Computed values

r2SCAN gives Y4CoAu in P-1 a magnetic moment of 0.00 μ_B/atom.